First-principles data

- Hf5SnSb2 (space group I4/mcm, tetragonal): DFT (PBEsol) conventional cell volume 671.8 Å³, number of formula units Z 4, volume per atom 21.00 Å³
- Sr6N2BiSb (space group Fm-3m, cubic): SCAN unit cell volume (40 atoms) 1129 Å³, volume per atom 28.22 Å³
- Ag2CuTaTe4 (space group P-42m): r2SCAN meta-GGA unit-cell volume 247.3 Å³, number of formula units Z 1
- A-type praseodymium sesquioxide (space group P-3m1, trigonal): r2SCAN meta-GGA unit cell volume 79.60 Å³, number of formula units Z 1